r2SCAN + SOC predicts that cubic MnZrF₆ has a magnetic anisotropy constant K of -0.057 MJ/m³ and a magnetocrystalline energy of -0.050 meV per magnetic atom. r2SCAN gives tetragonal BaCa₂Mg₃ (No. 123) a wavelength of the reflectance dip of 720 nm and a R at the reflectance dip of 57 %. r2SCAN+U predicts that Na2Fe(CO3)(PO4) (P21/m) has a m* of holes at 11° from the normal to (100) of 28 m_e. HSE06 gives mobile holes (h⁺) in monoclinic TbMoO₄Cl (No. 12) a Seebeck coefficient (1e+18 cm⁻³ doping, 300 K) of 716 uV/K, a Seebeck coefficient (1e+19 cm⁻³ doping, 300 K) of 518 uV/K, a Seebeck coefficient (1e+20 cm⁻³ doping, 300 K) of 318 uV/K and a Seebeck coefficient (1e+21 cm⁻³ doping, 300 K) of 108 uV/K. r2SCAN predicts that trigonal PtAg₂ (No. 164) has a bare conduction-electron plasma energy Ep of 7.13 eV, a lowest principal unscreened plasma frequency of 5.81 eV, a negative of the ratio of the real to the imaginary part of the permittivity at 633 nm of 0.78, a solar absorptivity of the opaque material of 28 %, a visible light transmission (VLT) through a 10 nm film of 33 % and a mean imaginary part of the interband dielectric function from 800 to 2500 nm of 29. HSE06@PBE gives neutral antisite Cd on the Te sublattice (Cd_Te) (site 5 of 5) in trigonal Cd₃Zn₃SeTe₅ (No. 156) (36 atoms/cell) a calculated largest energy gap near the Fermi level of 0.629 eV and a calculated gap between the highest occupied and lowest unoccupied levels of 0.629 eV. r2SCAN gives tetragonal Ta₄CoP (No. 124) a ⟨V_Bader⟩(Ta) of 15.7 Å3, a ⟨V_Bader⟩(Co) of 13.8 Å3 and a ⟨V_Bader⟩(P) of 16.2 Å3. r2SCAN+U gives double perovskite Ca₂FeOsO₆ (No. 14) a root-mean-square displacement of osmium atoms along a at 298 K of 0.052 Å, a root-mean-square displacement of osmium atoms along b at 298 K of 0.051 Å, a root mean square atomic displacement (Os, ∥ c, 298 K) of 0.051 Å, a root-mean-square displacement of oxygen atoms along a at 298 K of 0.078 Å, a root-mean-square displacement of oxygen atoms along b at 298 K of 0.079 Å and a root mean square atomic displacement (O, ∥ c, 298 K) of 0.079 Å. r2SCAN shifted to the HSE06 gap predicts that monoclinic KBeCmF₆ (No. 11) has a photon energy at which the direct absorption coefficient reaches 1 μm⁻¹ of 7.64 eV, a calculated onset–gap separation (E_onset − E_gap) of 0.12 eV, a photon energy at which the direct absorption coefficient reaches 10 μm⁻¹ of 9.24 eV, a direct-transition absorption coefficient α(589 nm) of 0.00 per μm and an ideal PCE at 0.5 μm absorber thickness (direct transitions only) of 0.0 %. r2SCAN predicts that Pd8Si (P-31m) has a volume of 14.6 Å3/atom. r2SCAN+rVV10 predicts that tetragonal NiCoMoS₄ (No. 91) has a density ρ of 5.26 g/cc, an E_hull (compound itself excluded from the hull) of 123 meV atom⁻¹, a cohesive energy of 4.62 eV atom⁻¹ and a DOS at EF of 0.45 per eV per atom. r2SCAN predicts that cubic TiCoIrZn (No. 216) has a ⟨V_Bader⟩(Ti) of 8.8 Å3, a ⟨V_Bader⟩(Co) of 12.8 Å3, a ⟨V_Bader⟩(Ir) of 20.6 Å3 and a ⟨V_Bader⟩(Zn) of 10.9 Å3. r2SCAN predicts that La4InGa2 (R-3m) has a first-neighbor distance r(La–Ga) of 3.10 Å and a first-neighbor distance r(La–In) of 3.35 Å. r2SCAN shifted to the HSE06 gap gives Ca(OH)2 (C2/c) a photon energy at which the direct absorption coefficient reaches 1 μm⁻¹ of 6.31 eV, a calculated onset–gap separation (E_onset − E_gap) of 0.06 eV, a photon energy at which the direct absorption coefficient reaches 10 μm⁻¹ of 7.21 eV, a direct-transition absorption coefficient α(589 nm) of 0.00 per μm and an ideal PCE at 0.5 μm absorber thickness (direct transitions only) of 0.0 %. MACE-MPA-0 (machine-learned potential) predicts that cubic Fe₃Ge (No. 225) ((110) plane strained biaxially by +3%) has an E_strain of 20.31 meV atom⁻¹ and an average in-plane stress (tensile positive) of 8.442 GPa. r2SCAN predicts that trigonal Ba₃TiSn₂O₉ (No. 164) has an electron band mass of 0.69 m_e.